DFT results

Cl3K (Pnnm) | r²SCAN+rVV10 | unit cell volume (Z = 2) 225.0 Å³
hexagonal TeZn (P63mc) | Stillinger-Weber (force field) | unit cell volume 113.5 Å³ | number of formula units Z 2
Sr3Ca3Zn4Ga2 (P3m1) | DFT-r2SCAN | unit cell volume 321.9 Å³ | number of atoms in the cell 12 | volume per atom 26.82 Å³
Hf2PdRu (Fm-3m) | r²SCAN+SOC | volume of the unit cell (16 atoms) 279.1 Å³
MoNi4V (C2/m) | DFT-r2SCAN | unit-cell volume 138.7 Å³ | number of atoms in the cell 12
GePb4Sn3 (Amm2) | DFT-HSE06 | volume of the unit cell (16 atoms) 587.3 Å³ | volume per atom 36.71 Å³
MoN (P63/mmc) | DFT-r2SCAN | volume of the unit cell (8 atoms) 79.89 Å³ | volume per atom 9.986 Å³
Tl2MoO6 (Pbca) | DFT-r2SCAN | cell volume V 956.9 Å³ | number of formula units Z 8
Hf2Te6Ti (C2/m) | rev-vdW-DF2 | conventional cell volume (18 atoms) 536.7 Å³
Dy3S7Sc2 (C2/m) | DFT-r2SCAN | volume of the conventional unit cell (24 atoms) 507.4 Å³
Cr2O3 (R-3c) | SCAN | unit cell volume (hexagonal axes) 288.0 Å³ | number of atoms in the cell 30 | volume per atom 9.600 Å³
AuGe2 (Fm-3m) | PET-MAD-S 1.6 (machine-learned potential) | unit-cell volume 245.7 Å³ | number of formula units Z 4
As2CaMg2 (P-3m1) | r²SCAN+rVV10 | unit cell volume 115.3 Å³ | number of atoms in the cell 5
half-Heusler GeInLi (F-43m) | r²SCAN+rVV10 | unit cell volume 249.1 Å³ | number of formula units Z 4
InO7Pt2Y (Imma) | HISS | unit cell volume 500.4 Å³ | number of atoms in the cell 44
CaGa16Ge8N32Zn7 (I-42m) | r²SCANh | volume of the unit cell (128 atoms) 1460 Å³